## Al$_{25}$Hf$_{12.5}$O$_{62.5}$ glass, Ca$_{i}$, averaged over sites, Fermi level at top of valence band, calcium in equilibrium with its fcc metal
DFT-r2SCAN results
remark: the same calculation in HSE06 failed its lab check; a learned potential made the glass
defect formation enthalpy in charge state +2: -6.52 eV
defect formation enthalpy in charge state +1: -2.59 eV
defect formation enthalpy in charge state 0: 1.36 eV

## amorphous Si2N2O, interstitial F, mean over sites, Fermi level at the valence band's top, against F2 molecules
DFT-r2SCAN results
remark: the same calculation in HSE06 failed its lab check in oxides; a learned potential made the glass
defect formation enthalpy in charge state 0: -2.39 eV
defect formation enthalpy in charge state -1: -1.96 eV